{"compound": "TaMo6", "space_group": "R-3", "method": "DFT (r2SCAN)", "average Bader charge of Ta [e]": 0.48, "average Bader charge of Mo [e]": -0.08}
{"compound": "BeSi3O", "space_group": "P1", "method": "DFT (r2SCAN)", "net spin moment [μ_B/atom]": 0.00}
{"compound": "cadmium oxide", "space_group": "F-43m", "system": "valence-band holes", "method": "r²SCAN with spin–orbit coupling", "remark": "The undoped crystal's own electrons and holes change the coefficient by 10 μV/K or more up to 10¹⁹ per cm³ at 300 K, up to 10²⁰ at 600 K and up to 10²⁰ at 900 K, and the second set's often at heavier doping and lower temperature too. Those values, of which some even have their sign reversed, hang on the gap, and on giving electrons and holes the same relaxation time. r2SCAN usually makes a gap too narrow. HSE06 gives these bands a gap of 0.97 eV", "thermoelectric power (TEP) at 600 K with doping of 1e+18 per cubic centimetre [μV/K]": -74, "thermoelectric power (TEP) at 600 K with doping of 1e+19 per cubic centimetre [μV/K]": -28, "thermoelectric power (TEP) at 600 K with doping of 1e+20 per cubic centimetre [μV/K]": 264, "thermoelectric power (TEP) at 600 K with doping of 1e+21 per cubic centimetre [μV/K]": 180}
{"compound": "GaAl₂P₃", "space_group": "Cc", "system": "valence-band holes", "method": "HSE06 with spin–orbit coupling", "maximum power factor per unit relaxation time (PF/τ) at 300 K [×10¹⁰ W/(m K² s)]": 19, "maximum power factor per unit relaxation time (PF/τ) at 600 K [×10¹⁰ W/(m K² s)]": 52, "maximum power factor per unit relaxation time (PF/τ) at 900 K [×10¹⁰ W/(m K² s)]": 88}
{"compound": "Sc₆O₅N", "space_group": "Pmmm", "method": "isotropic Eliashberg theory in r²SCAN", "isotropic Eliashberg T_c [K]": 11.9}
{"compound": "CsLi₂Br₃", "space_group": "Pbcn", "method": "hybrid DFT (HSE06)", "calculated minimum direct band gap [eV]": 5.76, "bandgap calculated with spin–orbit coupling (SOC) [eV]": 5.63, "calculated smallest direct gap including spin–orbit coupling (SOC) [eV]": 5.63}
{"compound": "a-La₀.₅Pb₀.₅O₁.₂₅", "method": "r²SCAN+rVV10", "remark": "a learned potential made the glass; the cells have voids", "harmonic phonon specific heat at 100 K [kJ/(kg K)]": 0.149, "harmonic phonon specific heat at 150 K [kJ/(kg K)]": 0.195, "harmonic phonon specific heat at 200 K [kJ/(kg K)]": 0.224, "harmonic phonon specific heat at 250 K [kJ/(kg K)]": 0.243, "harmonic phonon specific heat at 300 K [kJ/(kg K)]": 0.255, "harmonic phonon specific heat at 400 K [kJ/(kg K)]": 0.269}
{"compound": "AgCd3(CO3)4", "space_group": "C2", "method": "DFT (r2SCAN)", "calculated electronic band gap [eV]": 0.00}
{"compound": "Cu₅Au₆Si", "space_group": "Immm", "method": "DFT (r2SCAN)", "electronic DOS at the Fermi energy [per eV per atom]": 0.29}
{"compound": "YMg2Ag2Sn2", "space_group": "R-3m", "method": "DFT (r2SCAN)", "CIELAB lightness": 77, "a* (CIELAB colour)": 2, "CIE b*": -2, "CIELAB chroma": 3}
{"compound": "AgBi2O4", "space_group": "P4/ncc", "method": "DFT (r2SCAN)", "remark": "without LO-TO splitting", "highest phonon wavenumber at q = 0 (without LO–TO splitting) [cm-1]": 563}
{"compound": "Sc5Al2Te2", "space_group": "Cmce", "method": "DFT (r2SCAN)", "d_NN(Al–Al) [Å]": 2.68, "shortest Sc–Al bond length [Å]": 2.87, "shortest Sc–Te bond length [Å]": 3.00}
{"compound": "CaInPuBr₆", "space_group": "P-31c", "method": "r²SCAN+U", "volume per atom [Å^3/atom]": 37.8}
{"compound": "Hg₃(BF₄)₂", "space_group": "R-3m", "method": "r²SCAN+rVV10", "E_f [eV per atom]": -2.28}
{"compound": "LiCu₂VS₃Se", "space_group": "Cm", "method": "HSEsol", "Hill shear modulus [GPa]": 13.68, "Young's modulus (Voigt–Reuss–Hill average) [GPa]": 35.04, "highest Γ-point phonon frequency of the simulation cell [cm-1]": 494.8, "mixing enthalpy with respect to R3m Cu₃VS₃Se and R3m Li₃VS₃Se [meV atom⁻¹]": -3.143, "Hill-averaged Poisson ratio": 0.281, "aggregate compressional wave velocity V_P [km s⁻¹]": 3.609}
{"compound": "Pb₃HgSe₂Te₂", "space_group": "R3m", "method": "rSCAN", "remark": "doubtful: it includes the strain energy of another functional's geometry", "E_f [eV per atom]": -0.43}
{"compound": "AgB₂PO₆", "space_group": "C2/c", "method": "r²SCAN+rVV10", "G-modulus [GPa]": 26.5, "tensile modulus [GPa]": 66.8, "Poisson's ratio ν": 0.26, "crystal density [g cm⁻³]": 3.83, "bulk modulus [GPa]": 38.7, "elastic anisotropy (universal index)": 2.0}
{"compound": "ScPdPtSn", "space_group": "F-43m", "method": "DFT (r2SCAN)", "unscreened free-carrier plasma energy ħω_p [eV]": 4.97, "lowest plasmon energy [eV]": 13.22, "quasi-static Q_LSPR (−ε_1/ε_2) at 633 nm": 0.58, "α_s (opaque sample) [%]": 44, "visible light transmission (VLT) through a 10 nm film [%]": 42, "interband ε_2 averaged over 800–2500 nm": 26}
{"compound": "Sn₄SbTe₅", "space_group": "I4/m", "system": "Sn-119 Moessbauer spectrometry", "method": "r²SCAN+rVV10", "chemical isomer shift of tin relative to SnO₂ or CaSnO₃ [mm/s]": 3.41, "Sn quadrupole splitting [mm/s]": 0.18, "zz component of the Sn electric-field-gradient tensor in its principal axis system [×10²¹ V/m²]": -2.05, "(V_xx − V_yy)/V_zz at the Sn site": 0.72}
{"compound": "FePd₁₂Cu₃", "space_group": "P4/mmm", "method": "DFT (r2SCAN)", "volume per atom [Å^3/atom]": 14.2}
{"compound": "MgSn₅Te₆", "space_group": "C2/m", "method": "DFT (PBEsol)", "calculated energy gap between occupied and unoccupied states [eV]": 0.094, "calculated widest band gap in the vicinity of the Fermi level [eV]": 0.211}
{"compound": "Ge2Bi2S5", "space_group": "R3m", "method": "rVV10", "volume per atom [Å^3/atom]": 25.1}
{"compound": "ordered W₀.₁Mo₀.₉ (101)", "space_group": "P4/mmm", "system": "d_slab = 9.2 Å", "method": "r²SCAN+SOC", "vacuum work function [eV]": 3.77}
{"compound": "Ga₇Te₁₀", "space_group": "R32", "method": "r²SCAN+rVV10 and r²SCAN", "phonon frequency ω of the mode with the highest Raman intensity [cm-1]": 140, "integrated intensity of the strongest Raman line as a percentage of the total": 23, "scattering efficiency of the strongest Raman-active phonon [×10⁻⁹ per cm per sr]": 7700, "total Raman scattering efficiency S [×10⁻⁹ per cm per sr]": 34000, "average electronic dielectric constant": 9.02}
{"compound": "FrCoFeF₆", "space_group": "Imma", "method": "r²SCAN+U", "zz component of the Fr electric-field-gradient tensor in its principal axis system [×10²¹ V/m²]": 0.91, "(V_xx − V_yy)/V_zz at the Fr site": 0.22, "zz component of the Co electric-field-gradient tensor in its principal axis system [×10²¹ V/m²]": -9.99, "(V_xx − V_yy)/V_zz at the Co site": 0.04, "abs(C_Q) for Co [MHz]": 101, "highest nuclear quadrupole resonance frequency of cobalt [MHz]": 21.7}
{"compound": "Cr₂Ga₂C", "space_group": "P6₃/mmc", "method": "DFT (r2SCAN)", "crystal density [g cm⁻³]": 6.76, "signed distance to the hull of all other phases (positive above) [meV atom⁻¹]": 30, "crystal binding energy relative to isolated atoms [eV per atom]": 4.12, "DOS at E_F [per eV per atom]": 0.50}
{"compound": "VGeSb", "space_group": "P4/nmm", "method": "DFT (r2SCAN)", "imaginary dielectric function ε_2 (interband only) at 3 eV": 35, "imaginary dielectric function ε_2 (interband only) at 5 eV": 17}
{"compound": "Ta₃RuPt₂", "space_group": "Pmma", "method": "DFT (r2SCAN)", "unscreened free-carrier plasma energy ħω_p [eV]": 4.59, "smallest principal Drude plasma energy ħω_p [eV]": 3.51, "lowest plasmon energy [eV]": 14.12, "quasi-static Q_LSPR (−ε_1/ε_2) at 633 nm": 0.11, "α_s (opaque sample) [%]": 37, "visible light transmission (VLT) through a 10 nm film [%]": 18}
{"compound": "C₃H₁₈ClLaNO₁₃P₃", "space_group": "Cc", "method": "r²SCAN+rVV10", "∂E_g/∂p [meV/GPa]": 103, "calculated band-gap deformation potential dE_g/d ln V [eV]": -2.94, "calculated slope of the minimum direct gap vs. ln(V/V_0) [eV]": -3.29, "bulk modulus [GPa]": 28.6}
{"compound": "Ti₂FePd₉", "space_group": "P4/mmm", "method": "DFT (r2SCAN)", "volume per atom [Å^3/atom]": 14.7}
{"compound": "YZrAu₄Zn₂", "space_group": "P4/mmm", "method": "DFT (r2SCAN)", "average Bader charge of Y [e]": 1.80, "average Bader charge of Zr [e]": 1.81, "average Bader charge of Au [e]": -1.07, "average Bader charge of Zn [e]": 0.34}
{"compound": "CaMg₇Zn₅", "space_group": "Imm2", "method": "DFT (r2SCAN)", "average Bader charge of Ca [e]": 1.28, "average Bader charge of Zn [e]": -1.83}